Calculated properties

Ge4RuP4 (P1, #1) | TPSS (remark: doubtful: it includes the strain energy of another functional's geometry) | E_form: -0.2 eV atom⁻¹
SrPbHfGeO6 (F-43m, #216) | r2SCAN meta-GGA | E_form: -2.6 eV atom⁻¹
BaAgS2 (Cmcm, #63) | TM (remark: doubtful: it includes the strain energy of another functional's geometry) | E_form: -1.1 eV atom⁻¹
MoCoIr2 (Amm2, #38) | r2SCAN meta-GGA | E_form: -0.2 eV atom⁻¹
RbCuF6 (R-3, #148) | HSE06 hybrid DFT | E_form: -1.3 eV atom⁻¹
InAl5P4Bi2 (P3m1, #156) | DFT (PBEsol) | E_form: -0.2 eV atom⁻¹
C5H8N2O5 (P-1) | r2SCAN+rVV10 | E_form: -0.7 eV atom⁻¹
MgZrPd2 (I4mm, #107) | r2SCAN meta-GGA | E_form: -0.7 eV atom⁻¹
La3FeSi3 (C2/m, #12) | r2SCAN meta-GGA | E_form: -0.6 eV atom⁻¹
Cu24FeSn4W3S32 (I-42m, #121) | r2SCAN meta-GGA | E_form: -0.4 eV atom⁻¹
AgSn2Bi (Cmcm, #63) | PET-OMat-S (machine-learned potential) | E_form: 0.1 eV atom⁻¹
InGa3B3As7 (R3m, #160) | r2SCAN meta-GGA | E_form: 0.0 eV atom⁻¹